Simulation summary

Sc8Sb (I4/mmm, #139) was studied in r2SCAN meta-GGA, where its largest sphere-integrated spin magnetisation equals 0.46 μ_B and its relative energy of the lowest-lying non-altermagnetic spin structure (lowest altermagnet taken as zero) equals -23 meV per magnetic atom.